r2SCAN+U predicts that Ba2 Cu2 O13 P2 Te2 in C2/c has a volume of the conventional unit cell of 1178 Å³, a number of formula units Z of 4 and a volume per atom of 14.02 Å³.
HSE06 predicts that In2 N4 Sn1 Zn1 in I-42m has a volume of the unit cell of 231.6 Å³ and a number of formula units Z of 2.
r2SCAN predicts that AgPtAuF6 in P-31c has a volume of the conventional unit cell (18 atoms) of 264.2 Å³ and a volume per atom of 14.68 Å³.
r2SCAN gives Co9 Hf2 Zr1 in R-3m a volume of the unit cell (hexagonal axes, 36 atoms) of 474.5 Å³.
r2SCAN gives Ba1 Ge3 Na3 in P6_3/m a cell volume of 420.6 Å³ and a number of atoms in the cell of 14.
r2SCAN predicts that Ga2 O7 Si2 in C2/m has a unit cell volume of 229.1 Å³, a number of atoms in the cell of 22 and a volume per atom of 10.41 Å³.
r2SCAN predicts that Ca1 Cu1 H3 in Pm-3m has a unit cell volume of 46.40 Å³ and a number of atoms in the cell of 5.
PBEsol gives K1 Na1 Sn1 in P6_3/mmc a unit cell volume of 186.6 Å³ and a number of formula units Z of 2.
SevenNet-0 (machine-learned potential) predicts that PtCu5 in C2/m has a cell volume V of 151.6 Å³, a number of atoms in the cell of 12 and a volume per atom of 12.63 Å³.
r2SCAN+rVV10 gives alpha-ZrNI in Pmmn a cell volume of 145.6 Å³ and a number of formula units Z of 2.
PBEsol gives Cr1 P8 Ti1 in C2 a cell volume (20 atoms) of 310.9 Å³.
optB86b-vdW gives Y2NiZnC in P4/mmm a cell volume of 89.63 Å³, a number of atoms in the cell of 5 and a volume per atom of 17.93 Å³.
MACE-MPA-0 (machine-learned potential) predicts that Co2 Fe1 Mn2 Ni7 in Pm has a unit cell volume (12 atoms) of 136.0 Å³.
r2SCAN gives MgCo2Si in P4/mmm a volume of the unit cell of 47.08 Å³ and a number of formula units Z of 1.
LDA gives Ti6GaSb in Pm-3 a unit-cell volume (Z = 1) of 127.2 Å³.
r2SCAN gives Ga1 P1 a cell volume (8 atoms) of 161.7 Å³.
LDA predicts that Cd1 K1 Mg3 P3 in Pmm2 has a volume of the unit cell (8 atoms) of 178.8 Å³.
r2SCAN gives MoN in P63/mmc a unit-cell volume of 79.90 Å³ and a number of atoms in the cell of 8.
optB88-vdW predicts that C4 Ge1 Si4 Sn1 in Cm has a unit cell volume of 267.7 Å³, a number of atoms in the cell of 20 and a volume per atom of 13.38 Å³.
r2SCAN+D3(BJ)-ATM+SOC predicts that BaScAgS2Se in Cmcm has a unit cell volume of 567.1 Å³ and a number of formula units Z of 4.
PET-MAD-S 1.6 (machine-learned potential) predicts that Ag1 Cs1 F3 in I4/mcm (remark: doubtful) has a unit cell volume (20 atoms) of 346.9 Å³ and a volume per atom of 17.35 Å³.
r2SCAN+rVV10 gives Ag1 Sb1 Se2 Sn2 Te2 in Cmmm a conventional cell volume of 440.8 Å³ and a number of atoms in the cell of 16.
r2SCAN gives Ba4AgSb3O12 in Im-3m a cell volume V of 584.8 Å³, a number of atoms in the cell of 40 and a volume per atom of 14.62 Å³.
r2SCAN gives Co1 La1 P2 Pd1 in P4/nmm a cell volume of 162.6 Å³, a number of atoms in the cell of 10 and a volume per atom of 16.26 Å³.
PET-OMat-S (machine-learned potential) gives AuAgS4 in P2/c a unit cell volume (Z = 2) of 260.0 Å³.
HSE06 predicts that orthorhombic NaTaO3 in Pnma has a volume of the unit cell (Z = 4) of 235.0 Å³.
r2SCAN predicts that Ba1 Si3 Zn1 in I-4m2 has a conventional cell volume of 205.8 Å³ and a number of formula units Z of 2.
vdW-DF-cx gives Cu1 Pd1 in R-3m a unit cell volume (hexagonal axes, 6 atoms) of 79.39 Å³.
r2SCAN predicts that B6 Fe2 Y5 in R-3m has a conventional cell volume (hexagonal axes, 39 atoms) of 605.3 Å³.
HSE06 gives Mo1 Nb1 Zr1 in P3m1 a volume of the conventional unit cell of 55.07 Å³ and a number of atoms in the cell of 3.
HSEsol predicts that Cs1 O3 Ti1 Tl1 in P2_1/m has a conventional cell volume (Z = 2) of 235.3 Å³ and a volume per atom of 19.61 Å³.
HSEsol predicts that C4 Mg1 Si4 in R-3m has a unit cell volume (hexagonal axes) of 288.4 Å³, a number of atoms in the cell of 27 and a volume per atom of 10.68 Å³.